DFT results

IrO2H5Cl6 in C2/c | r²SCAN+rVV10 | volume of the unit cell: 877.0 Å³ | number of formula units Z: 4